Compound & Space group & Functional & Remark & Result \\
\hline
orthorhombic La2Mn4RhB4 & Fmmm, No. 69 & r²SCAN & - & cell volume V (Z = 4) 593.1 Å³ \\
triclinic KAg2HfCl8 & P-1, No. 2 & r²SCAN+rVV10 & - & cell volume V (12 atoms) 307.2 Å³; volume per atom 25.60 Å³ \\
B2 ScPt & - & revPBE & - & cell volume V 36.79 Å³; number of atoms in the cell 2 \\
NbHTeS & R3m & r²SCAN+rVV10 & - & cell volume V (hexagonal axes, 12 atoms) 209.5 Å³; volume per atom 17.46 Å³ \\
hexagonal TiGeSb2S6 & P6322, No. 182 & optB86b-vdW & - & cell volume V 477.8 Å³; number of formula units Z 2 \\
orthorhombic LiBa2Fe3O6 & Fmmm, No. 69 & PBE+U & - & cell volume V 1440 Å³; number of atoms in the cell 96 \\
monoclinic Rb2TmYSe4 & P2/m, No. 10 & r²SCAN+rVV10 & - & cell volume V (Z = 1) 237.3 Å³ \\
trigonal GeMn2F6 & P-31m, No. 162 & MACE-MPA-0 (machine-learned potential) & - & cell volume V (9 atoms) 134.3 Å³ \\
rhombohedral Ag2VNbO6 & R3, No. 146 & PET-OMat-S (machine-learned potential) & - & cell volume V (hexagonal axes) 364.7 Å³; number of atoms in the cell 30; volume per atom 12.16 Å³ \\
rhombohedral Zr2Co3Pt & R-3m, No. 166 & r²SCAN & - & cell volume V (hexagonal axes) 271.3 Å³; number of atoms in the cell 18; volume per atom 15.07 Å³ \\
tetragonal Ba2In2SnN4 & P4/mmm, No. 123 & r²SCAN & - & cell volume V (Z = 1) 216.9 Å³; volume per atom 24.10 Å³ \\
NiFeS4 & P21/c & r²SCAN & - & cell volume V 170.2 Å³; number of atoms in the cell 12; volume per atom 14.18 Å³ \\
LaGa2Ge2 & P-3m1 & r²SCAN & - & cell volume V 114.1 Å³; number of formula units Z 1 \\
Ca2HfTiO6 & I4/m & SevenNet-0 (machine-learned potential) & - & cell volume V 246.5 Å³; number of formula units Z 2; volume per atom 12.33 Å³ \\
rhombohedral Cd4TeS3 & R3m, No. 160 & r²SCAN & - & cell volume V (hexagonal axes) 663.1 Å³; number of formula units Z 3; volume per atom 27.63 Å³ \\
tetragonal AlNbRu2 & P4/mmm, No. 123 & MACE-MPA-0 (machine-learned potential) & - & cell volume V 59.78 Å³; number of atoms in the cell 4 \\
monoclinic Ni3Al2AgCu9 & Cm, No. 8 & PBEsol & - & cell volume V 356.6 Å³; number of atoms in the cell 30 \\
Cu2Zn2Al4Te9 & P1 & r²SCAN+rVV10 & - & cell volume V 485.5 Å³; number of atoms in the cell 17 \\
hexagonal Ag2P3O9 & P63/mcm, No. 193 & r²SCAN & - & cell volume V 369.3 Å³; number of atoms in the cell 28 \\
monoclinic TaV2N & C2/m, No. 12 & r²SCAN & - & cell volume V 99.01 Å³; number of formula units Z 2 \\
BaCaGa4 & Immm & r²SCAN & - & cell volume V (12 atoms) 313.9 Å³ \\
tetragonal UMn2Si2 & I4/mmm, No. 139 & r²SCAN & - & cell volume V (10 atoms) 166.6 Å³ \\
MnCuCo4Sn2 & P4/mmm & HSE06 & doubtful: the cell isn't fully relaxed & cell volume V 236.1 Å³; number of formula units Z 2 \\
cubic LiCoFe4O8 & F-43m, No. 216 & r²SCAN+U & - & cell volume V 588.6 Å³; number of atoms in the cell 56 \\